First-principles data

Td-MoTe<sub>2</sub>/1L BiOBr contact by r2SCAN+rVV10 with HSE06 band edges (remark: this method failed a lab check: a barrier's change between two contacts, against spectra) -> E<sub>F</sub> − E<sub>v</sub> at the interface 3.221 eV
Pm-3m LaPb3(100) on I-43d Bi4Ge3O12(100) by r2SCAN+rVV10 with HSE06 band edges (remark: this method failed a lab check: a barrier's change between two metals on one substrate) -> E<sub>F</sub> − E<sub>v</sub> at the interface 3.54 eV
W<sub>3</sub>Au on top of a-HfO<sub>2</sub> by r2SCAN with HSE06 band edges (remark: a learned potential made the glass; doubtful) -> E<sub>F</sub> − E<sub>v</sub> at the interface 3.733 eV
crystalline HfW on top of a-Al<sub>2</sub>O<sub>3</sub>, with 7 interfacial O atoms per nm² by r2SCAN with HSE06 band edges (remark: a learned potential made the glass; doubtful) -> E<sub>F</sub> − E<sub>v</sub> at the interface 4.626 eV
a-AlN on top of Si(100) by r2SCAN with dielectric-dependent hybrid r2SCAN band edges (remark: a learned potential made the glass; doubtful; this method failed its lab check) -> VBO (hole barrier) 2.19 eV [expt.: the interface of Si with AlN: valence band offset 2.8 eV (in size, film, XPS)]
crystalline Ti<sub>3</sub>Cd on top of a-HfO<sub>2</sub>, with 4.5 interfacial O atoms per nm² by r2SCAN with HSE06 band edges (remark: a learned potential made the glass; doubtful) -> E<sub>F</sub> − E<sub>v</sub> at the interface 4.356 eV
a-Nb<sub>0.6</sub>Si<sub>0.4</sub>O<sub>2.3</sub> on top of GaN by r2SCAN with hybrid band edges (remark: a learned potential made the glass) -> VBO (hole barrier) 1.905 eV
Ir<sub>3</sub>Hf on top of a-ZrO<sub>2</sub> by r2SCAN with HSE06 band edges (remark: a learned potential made the glass; doubtful) -> E<sub>F</sub> − E<sub>v</sub> at the interface 3.47 eV
AgHf on top of a-ZrO<sub>2</sub> by r2SCAN with HSE06 band edges (remark: a learned potential made the glass; doubtful) -> E<sub>F</sub> − E<sub>v</sub> at the interface 4.211 eV
crystalline HfTiN2 on amorphous Al2O3 with 4.5 O/nm² between them by r2SCAN with HSE06 band edges (remark: a learned potential made the glass; doubtful) -> E<sub>F</sub> − E<sub>v</sub> at the interface 3.743 eV
a-P<sub>2</sub>O<sub>5</sub> on top of GaN by r2SCAN with hybrid band edges (remark: a learned potential made the glass) -> VBO (hole barrier) 0.504 eV
crystalline Ta<sub>3</sub>Ni on top of a-HfSiO<sub>4</sub>, with 2 interfacial O atoms per nm² by r2SCAN with HSE06 band edges (remark: a learned potential made the glass; doubtful) -> E<sub>F</sub> − E<sub>v</sub> at the interface 4.226 eV
Zr<sub>3</sub>Co on top of a-SiO<sub>2</sub> by r2SCAN with HSE06 band edges (remark: a learned potential made the glass; doubtful) -> E<sub>F</sub> − E<sub>v</sub> at the interface 5.65 eV
largely disordered LuTi on top of a-Al<sub>2</sub>O<sub>3</sub>, with 4.5 interfacial O atoms per nm² by r2SCAN with HSE06 band edges (remark: a learned potential made the glass; doubtful) -> E<sub>F</sub> − E<sub>v</sub> at the interface 5.284 eV
crystalline MgMo on top of a-Al<sub>2</sub>O<sub>3</sub> by r2SCAN with HSE06 band edges (remark: a learned potential made the glass; doubtful) -> E<sub>F</sub> − E<sub>v</sub> at the interface 4.732 eV
monolayer Bi2Se3 on Nb(110) by r2SCAN+rVV10 with HSE06 band edges (remark: the sheet didn't stay whole; this method failed a lab check: a barrier's change between two contacts, against spectra) -> E<sub>F</sub> − E<sub>v</sub> at the interface 1.556 eV
crystalline Ti<sub>3</sub>Hf on top of a-Al<sub>2</sub>O<sub>3</sub>, with 7 interfacial O atoms per nm² by r2SCAN with HSE06 band edges (remark: a learned potential made the glass; doubtful) -> E<sub>F</sub> − E<sub>v</sub> at the interface 4.931 eV
crystalline MoTiC<sub>2</sub> on top of a-Al<sub>2</sub>O<sub>3</sub>, with 7 interfacial O atoms per nm² by r2SCAN with HSE06 band edges (remark: a learned potential made the glass; doubtful) -> E<sub>F</sub> − E<sub>v</sub> at the interface 3.367 eV
IrPt on top of a-ZrO<sub>2</sub> by r2SCAN with HSE06 band edges (remark: a learned potential made the glass; doubtful) -> E<sub>F</sub> − E<sub>v</sub> at the interface 2.87 eV
crystalline Au<sub>3</sub>Cu on top of a-Al<sub>2</sub>O<sub>3</sub>, with 7 interfacial O atoms per nm² by r2SCAN with HSE06 band edges (remark: a learned potential made the glass; doubtful) -> E<sub>F</sub> − E<sub>v</sub> at the interface 1.806 eV
a-Y<sub>0.6</sub>La<sub>0.4</sub>O<sub>1.5</sub> on top of 4H-SiC by r2SCAN with hybrid band edges (remark: a learned potential made the glass) -> VBO (hole barrier) 2.269 eV
a-Zn<sub>0.7</sub>Sc<sub>0.3</sub>O<sub>0.7</sub>N<sub>0.3</sub> on top of 4H-SiC by r2SCAN with hybrid band edges (remark: a learned potential made the glass) -> VBO (hole barrier) 0.825 eV
Ti3Mg on amorphous ZrO2 by r2SCAN with HSE06 band edges (remark: a learned potential made the glass; doubtful) -> E<sub>F</sub> − E<sub>v</sub> at the interface 4.298 eV
crystalline TaWN2 on amorphous ZrO2 with 2 O/nm² between them by r2SCAN with HSE06 band edges (remark: a learned potential made the glass; doubtful) -> E<sub>F</sub> − E<sub>v</sub> at the interface 3.331 eV